PdNb2Sc (Pmma, orthorhombic) | r²SCAN | formation energy -0.41 eV atom⁻¹
InTcFe2 (P4/nmm, tetragonal) | r²SCAN | formation energy 0.10 eV atom⁻¹
Pt4Rh7Ru (P-3m1, trigonal) | r2SCAN+SOC | formation energy -0.01 eV atom⁻¹
SnRb2Br2Cl4 (I4/mmm, tetragonal) | r2SCAN+D3(BJ)-ATM | formation energy -1.74 eV atom⁻¹
Co4Zr3Hf3 (Amm2, orthorhombic) | r²SCAN | formation energy -0.14 eV atom⁻¹
In5LiS4Se4 (P-42m, tetragonal) | r²SCAN | formation energy -0.82 eV atom⁻¹
LaRh0.75Ti0.25O3 (Pnma, orthorhombic), randomly substituted solid solution | r2SCAN+U | formation energy -2.78 eV atom⁻¹
LiSbF6 (R-3) | optB86b-vdW | formation energy -2.60 eV atom⁻¹
C8H12O6P2 (P21/c, monoclinic) | r2SCAN+rVV10 | formation energy -0.74 eV atom⁻¹
VLi2NaS2Se2 (Cmm2, orthorhombic) | r2SCAN+D3(BJ)-ATM | formation energy -1.16 eV atom⁻¹
Pd2Nb3TaSi4 (Cm, monoclinic) | r²SCAN | formation energy -0.68 eV atom⁻¹
ScBa2AsO6 (Fm-3m, cubic) | r²SCAN | formation energy -2.82 eV atom⁻¹
Tl2TeCl4I2 (I4/m, tetragonal) | DFT-LDA (remark: doubtful: it includes the strain energy of another functional's geometry) | formation energy -0.81 eV atom⁻¹
VMnInF6 (P312, trigonal) | GGA-PBEsol | formation energy -2.29 eV atom⁻¹
CdCsPO4 (P21, monoclinic) | r²SCAN | formation energy -2.20 eV atom⁻¹
TlLa3S6 (Cmc21) | r2SCAN+rVV10 | formation energy -1.95 eV atom⁻¹
K3B6O10Cl (R3m, rhombohedral) | PBE+D3 | formation energy -2.42 eV atom⁻¹
PdGeSe4 (P2/m, monoclinic) | r2SCAN+D3(BJ) | formation energy -0.27 eV atom⁻¹
AuLaTe2 (Pbcm, orthorhombic) | r2SCAN+rVV10 | formation energy -1.21 eV atom⁻¹
BiGa2Sb (I-42d, tetragonal) | HSE06+D3 | formation energy -0.07 eV atom⁻¹
CuRuTaO6 (P42nm) | r²SCAN | formation energy -1.75 eV atom⁻¹
Co2FeOsO6 (R3) | r2SCAN+U | formation energy -1.36 eV atom⁻¹
Cu3Pd2Y2 (C2/m, monoclinic) | PET-MAD-S 1.6 (machine-learned potential) | formation energy -0.52 eV atom⁻¹
Hg6S3Se2Te (R3m, rhombohedral) | r²SCAN | formation energy -0.21 eV atom⁻¹
RuPd2In3 (P4/mmm) | r²SCAN | formation energy -0.39 eV atom⁻¹
Mn2CuSr4O9 (P1, triclinic) | r2SCAN+U | formation energy -2.51 eV atom⁻¹
W4MgCaO10 (Amm2, orthorhombic) | HSE | formation energy -1.85 eV atom⁻¹
Pt3CoNb4Si4 (Pm, monoclinic) | GGA-PBEsol | formation energy -0.86 eV atom⁻¹
MgSeO4 (Pnma, orthorhombic) | r²SCAN | formation energy -1.56 eV atom⁻¹; vs lab value: MgSeO4 (phase not stated): formation enthalpy -968.51 kJ/mol (298 K)
NbTaY2O8 (P2, monoclinic) | optB88-vdW (remark: doubtful: it includes the strain energy of another functional's geometry) | formation energy -3.52 eV atom⁻¹
CaPbSeO6 (P312) | SevenNet-0 (machine-learned potential) | formation energy -1.27 eV atom⁻¹
V2GaSn (I4/mcm) | r²SCAN | formation energy -0.05 eV atom⁻¹